First-principles data

[HSEsol] Ba3La6CoCu2 (P-31m), P-31m order with 67% unlike pairs: density of states within about 0.4 eV of the Fermi level = 1.302 states/eV per atom
[r2SCAN+rVV10] Cs3GaS3 (C2/m): electron mass (at 11° from [101]) = 0.31 m_e, electron mass (along b) = 0.34 m_e, electron mass (at 5° from [10−1]) = 0.49 m_e
[r2SCAN meta-GGA] Be3Si4CN6 (R3): density = 3.23 g/cm³, energy above competing phases = 25 meV/atom, cohesive energy = 5.96 eV/atom
[r2SCAN+rVV10] Ra2MgSb2 (Ibam): field gradient Vzz (Ra) = -8.00 ×10²¹ V/m², field gradient's asymmetry (Ra) = 0.04, field gradient Vzz (Mg) = -0.156 ×10²¹ V/m², field gradient's asymmetry (Mg) = 0.51, quadrupole coupling size (Mg) = 0.748 MHz, highest NQR line (Mg) = 0.214 MHz
[r2SCAN meta-GGA] Ba5V2O4S8 (Cmce): electron mass (along a) = 2.6 m_e, electron mass (along b) = 4.2 m_e, electron mass (along c) = 7.7 m_e
[GGA-PBEsol] Au7GaSn2Sb2 (I4/mmm), neutral Ga-on-Au antisite defect (GaAu) (10-fold site), 24-atom simulation cell: density of states within about 0.4 eV of the Fermi level = 0.436 states/eV per atom
[r2SCAN+SOC] InBAl6N8 (P3m1): volume = 10 Å³ per atom
[DFT-LDA] Pb3GeSe4 (C2/m) (remark: doubtful: it includes the strain energy of another functional's geometry): energy relative to the Pm order = -2.292 meV/atom
[r2SCAN + spin-orbit coupling] C7H4N3OTl (P-1): valence spin splitting = 0.00 meV, valence spin splitting coefficient α = 0.00 eV Å, conduction spin splitting = 0.00 meV, conduction spin splitting coefficient α = 0.00 eV Å
[GGA-PBEsol] Cu2SnS3 (Imm2): shear modulus (Hill average) = 28.78 GPa, Young's modulus (Hill average) = 76.98 GPa, Poisson's ratio (Hill average) = 0.337, longitudinal speed of sound in a polycrystal = 4.918 km/s, transverse speed of sound in a polycrystal = 2.437 km/s, elastic Debye temperature = 302.4 K [experiment: Cu2SnS3 (high-temperature cubic, F-43m): longitudinal speed of sound 4.95 km/s (polycrystal, ultrasonic); Cu2SnS3 (phase not stated): Debye temperature 214 K]
[r2SCAN+rVV10] thallium tantalum selenide (Tl3TaSe4) (I-43m): density = 7.55 g/cm³, energy above competing phases = -40 meV/atom, cohesive energy = 3.95 eV/atom
[r2SCAN meta-GGA] Er2Pd3Ga5 (Cmc2_1): density = 9.45 g/cm³, energy above competing phases = 31 meV/atom, states at Fermi level = 0.37 per eV per atom
[r2SCAN+rVV10] Sr2AuGaP (P2_1/m): energy of formation = -0.9 eV per atom
[r2SCAN+rVV10] Fm-3m Ir(100) on Fm-3m PbS(100) (remark: this method failed a lab check: work of separation): work of separation = 2.30 J/m²
[r2SCAN+U] Ca3Fe2Re2O12 (P1): nearest neighbours (Re–O) = 1.81 Å, nearest neighbours (Fe–O) = 2.00 Å, nearest neighbours (Ca–O) = 2.31 Å
[r2SCAN meta-GGA] Sc4Pt (I4/m): energy of formation = -0.6 eV per atom